Computed values

Crystal	Symmetry	Theory	Net magnetic moment per formula unit [μB]
Cu$_{2}$SnSeS$_{2}$	Imm2, orthorhombic	r2SCAN+rVV10	0.00